DFT results

Within LDA+U+SOC, tetragonal magnesium telluride (MgTe) (space group P4_2/mnm, tetragonal) is found to have a unit cell volume of 269.7 Å³, a number of atoms in the cell of 8 and a volume per atom of 33.71 Å³.

Within DFT-r2SCAN, tetragonal Ni4Pd5Cu (space group P4/mmm, tetragonal) is found to have a unit cell volume of 129.2 Å³ and a number of formula units Z of 1.

monoclinic dicalcium uranate (Ca2UO5) (space group P2_1/c, monoclinic) was studied in DFT-r2SCAN, where its unit cell volume equals 466.2 Å³ and its number of atoms in the cell equals 32.

Within DFT-PBEsol, O2-lithium cobalt oxide (space group P6_3mc, hexagonal) is found to have a unit cell volume of 63.83 Å³, a number of atoms in the cell of 8 and a volume per atom of 7.979 Å³.

Within DFT-PBE, rhombohedral CoNiSi4 (space group R-3m, rhombohedral) is found to have a unit cell volume (hexagonal axes) of 233.8 Å³, a number of formula units Z of 3 and a volume per atom of 12.99 Å³.

Within SevenNet-0 (machine-learned potential), rhombohedral Ba2Ni (space group R-3m, rhombohedral) is found to have a conventional cell volume (hexagonal axes, 9 atoms) of 403.7 Å³ and a volume per atom of 44.86 Å³.

Within optB88-vdW, trigonal Zn2Ga2S5 (space group P-3m1, trigonal) is found to have a cell volume (9 atoms) of 178.1 Å³ and a volume per atom of 19.79 Å³.

Within DFT-PBEsol, tetragonal Ti3ReAu2 (space group P4/mmm, tetragonal) is found to have a volume of the conventional unit cell of 96.08 Å³ and a number of formula units Z of 1.

Within DFT-r2SCAN, tetragonal distrontium iridium tetroxide (Sr2IrO4) (space group I4/mmm, tetragonal) is found to have a unit cell volume of 195.6 Å³, a number of atoms in the cell of 14 and a volume per atom of 13.97 Å³.

cubic AuIn (space group Fm-3m, cubic) was studied in DFT-PBEsol, where its unit-cell volume equals 177.9 Å³ and its number of formula units Z equals 4.

orthorhombic PtHgCd (space group Pmmm, orthorhombic) was studied in DFT-r2SCAN, where its unit-cell volume equals 66.03 Å³ and its number of atoms in the cell equals 3.

Within DFT-PBEsol, Mn2NiGe (space group P4/mmm) is found to have a cell volume V of 46.85 Å³, a number of formula units Z of 1 and a volume per atom of 11.71 Å³.

trigonal Ge5Si3O16 (space group P3_121, trigonal) was studied in DFT-r2SCAN, where its cell volume V equals 949.0 Å³ and its number of formula units Z equals 3.

Within DFT-HSE06, Zn3SnO (space group Pm-3m) is found to have a unit cell volume of 79.37 Å³, a number of formula units Z of 1 and a volume per atom of 15.87 Å³.

Within DFT-PBEsol, cubic SrMg2Y (space group Fm-3m, cubic) is found to have a volume of the conventional unit cell of 486.9 Å³, a number of formula units Z of 4 and a volume per atom of 30.43 Å³.

Within EAM (force field), tetragonal Pt2FePd5 (space group I4/mmm, tetragonal) is found to have a volume of the conventional unit cell of 227.6 Å³ and a number of atoms in the cell of 16.

Within DFT-HSE06, tetragonal SrCu2O2 (space group I4_1/amd, tetragonal) is found to have a unit cell volume of 297.4 Å³ and a number of atoms in the cell of 20.

Within DFT-PBEsol, orthorhombic Zr2NiAuIn (space group Cmmm, orthorhombic) is found to have a unit cell volume of 367.1 Å³ and a number of atoms in the cell of 20.

Within AM05, cubic Zn4Se3O (space group P-43m, cubic) is found to have a unit cell volume of 154.5 Å³ and a number of formula units Z of 1.

Within DFT-PBEsol, rhombohedral Zr3NbC4 (space group R-3m, rhombohedral) is found to have a cell volume (hexagonal axes) of 294.3 Å³ and a number of atoms in the cell of 24.

GaAlP2 (space group P-4m2) was studied in DFT (LDA), where its volume of the conventional unit cell equals 79.46 Å³ and its number of formula units Z equals 1.

Within DFT-PBEsol, orthorhombic Ga3NPAs (space group Imm2, orthorhombic) is found to have a unit cell volume of 210.8 Å³ and a number of atoms in the cell of 12.

tetragonal Fe2ThO4 (space group I4_1/amd, tetragonal) was studied in r2SCAN+U, where its cell volume V (28 atoms) equals 375.8 Å³.

bcc cobalt was studied in EAM (force field), where its volume of the conventional unit cell (2 atoms) equals 22.31 Å³ and its volume per atom equals 11.15 Å³.

tetragonal VIr2Zn (space group P4/mmm, tetragonal) was studied in DFT-HSE06, where its conventional cell volume equals 54.75 Å³ and its number of atoms in the cell equals 4.

TaOS (space group Cmmm) was studied in DFT-PBE, where its unit cell volume equals 187.3 Å³ and its number of formula units Z equals 4.

gamma-TiCu (space group P4/nmm, tetragonal) was studied in DFT-PBEsol, where its cell volume (Z = 2) equals 55.49 Å³.

orthorhombic V2FeIr (space group Pccm, orthorhombic) was studied in DFT-r2SCAN, where its conventional cell volume equals 848.0 Å³, its number of formula units Z equals 16 and its volume per atom equals 13.25 Å³.

Within r2SCAN+D4, hexagonal AlTeBr3Cl4 (space group P6_3mc, hexagonal) is found to have a volume of the conventional unit cell of 639.5 Å³ and a number of formula units Z of 2.

Within r2SCAN+rVV10, orthorhombic Ge2SiP4 (space group Pnnm, orthorhombic) is found to have a unit cell volume (Z = 8) of 1235 Å³.

Within MACE-MPA-0 (machine-learned potential), tetragonal InGa2PBi2 (space group I-4m2, tetragonal) (remark: doubtful: it relaxed to a cell whose proportions differ from the given one's by over 8%) is found to have a conventional cell volume (Z = 2) of 363.1 Å³ and a volume per atom of 30.25 Å³.

Within SevenNet-0 (machine-learned potential), trigonal CaCuAlSb2 (space group P3m1, trigonal) is found to have a unit cell volume of 131.7 Å³ and a number of formula units Z of 1.